DFT results

Task: estimate the DFT (r2SCAN) result for tetragonal VCu3 (space group I4/mmm, no. 139).
Answer: volume of the unit cell (Z = 2) 95.18 Å³

Task: estimate the hybrid DFT (HSE06) result for rhombohedral Rb2K2BeAs2 (space group R-3m, no. 166).
Answer: volume of the unit cell (hexagonal axes, 21 atoms) 775.0 Å³

Task: estimate the SCAN+rVV10 result for Po3Se2S4 (space group P1).
Answer: volume of the unit cell 246.6 Å³ and number of formula units Z 1

Task: estimate the DFT (r2SCAN) result for Li6PdI8 (space group Fm-3m).
Answer: volume of the unit cell 1715 Å³ and number of formula units Z 4